{"compound": "Tl2LaBiSe4", "space_group": "P2/m", "method": "r²SCAN+rVV10", "V/N [A^3/atom]": 30.6}
{"compound": "U(P2S6)2", "space_group": "I41/a", "method": "r²SCAN+rVV10 shifted to the HSE06 gap", "calculated optical absorption onset relative to E_g [eV]": 0.02, "direct absorption onset at α = 10 μm⁻¹ [eV]": 4.26, "589 nm absorption coefficient due to k-conserving transitions [per μm]": 0.00, "η_max of an ideal 0.5 μm thick solar cell (direct transitions only) [%]": 4.9}
{"compound": "Zn4P6N12S(110) slab", "space_group": "I-43m", "system": "half a plane of P termination above 2 N, from the bulk band edges", "method": "r²SCAN", "surface ionization potential [eV]": 7.26}
{"compound": "AcMgGeI", "space_group": "R-3m", "method": "r²SCAN+rVV10", "energy above the ground-state hull [meV/atom]": 0.0, "cohesive energy (E_coh) [eV atom⁻¹]": 3.88, "density ρ [g cm⁻³]": 5.58, "DFT+SOC formation energy [eV atom⁻¹]": -1.079}
{"compound": "β-FeB", "space_group": "Pnma", "system": "neutral B vacancy (VB), B-rich growth conditions", "method": "r²SCAN", "formation energy E_f [eV]": 0.92}
{"compound": "a-ZrO2 covered by crystalline Ta3Ti, with 7 O/nm² at the interface", "method": "r²SCAN with HSE06 band edges", "remark": "a learned potential made the glass; doubtful", "Schottky barrier Φ_p [eV]": 3.952}
{"compound": "Pb3S2Cl2", "space_group": "C2/m", "method": "r²SCAN+rVV10", "⟨V_Bader⟩(Pb) [Å^3]": 27.0, "⟨V_Bader⟩(S) [Å^3]": 33.5, "⟨V_Bader⟩(Cl) [Å^3]": 30.5}
{"compound": "orthorhombic IrSi (101) on a hexagonal BaAg5 (10-10) substrate", "method": "r²SCAN+rVV10", "work of separation (WoS) [J/m2]": 1.92, "shortest nearest-neighbor distance across the interface [angstrom]": 2.52, "Φ(IrSi) − Φ(BaAg5) [eV]": 2.42}
{"compound": "Cr5Ge", "space_group": "P-3m1", "method": "r²SCAN", "formation enthalpy [eV atom⁻¹]": 0.02}
{"compound": "Ta2O2N", "space_group": "P21/m", "system": "spin-paired calculation", "method": "r²SCAN", "density ρ [g cm⁻³]": 10.89, "cohesive energy (E_coh) [eV atom⁻¹]": 7.11, "density of states at the Fermi level [per eV per atom]": 0.258}
{"compound": "Zr2TaSi6", "space_group": "C222", "method": "PBEsol", "Debye temperature derived from elastic moduli [K]": 582.1}
{"compound": "V4MnRu", "space_group": "P4/mmm", "system": "+3% [100]/[001] shear strain", "method": "BLYP", "average DOS within approximately ±0.2 eV of the Fermi level [states/eV per atom]": 0.669}
{"compound": "Hf3Fe8Sn", "space_group": "R3m", "method": "r²SCAN with spin–orbit coupling", "spin magnetization [T]": 1.07}
{"compound": "Ba2Pt6BP", "space_group": "R-3m", "method": "r²SCAN", "bare Drude plasma energy [eV]": 2.25, "smallest eigenvalue of the unscreened plasma frequency tensor [eV]": 1.53, "energy of the lowest-lying plasmon [eV]": 11.98, "solar absorptivity of the opaque material [%]": 46, "T_vis of a 10 nm film [%]": 25, "width of the hyperbolic region [eV]": 0.00}
{"compound": "K2CoI3Br", "space_group": "P21/m", "method": "r²SCAN+U+rVV10", "average spin moment m_s per Co site including the moments it induces [μ_B]": 3}
{"compound": "HfTaB4", "space_group": "Immm", "method": "r²SCAN", "elastic shear modulus [GPa]": 233, "modulus of elasticity [GPa]": 549, "Poisson ratio (ν)": 0.18, "density ρ [g cm⁻³]": 11.8, "bulk modulus B [GPa]": 285, "A^U": 0.21}